{"compound": "Mg6CdO7", "space_group": "R-3m", "method": "HSE06 hybrid DFT", "total spin moment [μB per formula unit]": 0.00}
{"compound": "BaSrI4", "space_group": "Pm, #6", "method": "r²SCAN+rVV10", "total magnetic moment per formula unit [μB]": 0.00}